crystal  space group  theory  result
TaTiRu3Co3  P4mm  r²SCAN  unit cell volume 103.3 Å³; number of formula units Z 1
palladium thiophosphate  P3̄m1  r²SCAN  unit cell volume 315.5 Å³; number of atoms in the cell 13; volume per atom 24.27 Å³